{"compound": "BGaTi", "space_group": "P-6m2", "method": "r²SCAN+D3(BJ)", "volume [Å³ per atom]": 12.0}